DFT results

[PBEsol] Re3Ti4 in I4/mmm: unit cell volume = 210.4 Å³, number of atoms in the cell = 14
[PBEsol] PdBaP in P63/mmc: cell volume V (6 atoms) = 140.9 Å³, volume per atom = 23.49 Å³